Computed values

[r2SCAN with spin–orbit coupling] SrCa4Te5 [I4/mmm], electrons in the conduction band: thermopower S with 1e+18 carriers/cm³ at 600 K = -573 uV/K, thermopower S with 1e+19 carriers/cm³ at 600 K = -376 uV/K, thermopower S with 1e+20 carriers/cm³ at 600 K = -187 uV/K, thermopower S with 1e+21 carriers/cm³ at 600 K = -57 uV/K
[r2SCAN+SOC] HfAu4Zn3 [P4/mmm]: formation enthalpy = -0.32 eV/atom
[PBEsol+DMFT at 600 K with a fixed double counting] Co2Pd2GaAs [Amm2], double counting: fixed, bands: pbesol, kelvin: 600: percentage of magnetic-ion-derived states at the poorer edge of the DMFT gap E_g, reported as 0 if E_g is zero or set by a wide band = 0.00 %
[r2SCAN] Sc6SiAs2Te3 [C2/m]: compression modulus = 77 GPa